| Formula | Space group | Theory | Product of resistivity and electron mean free path along the least favourable axis [×10⁻¹⁶ Ω m²] |
|---|---|---|---|
| Sc₂HfRu₃ | P4/mmm, No. 123 | r²SCAN | 9.32 |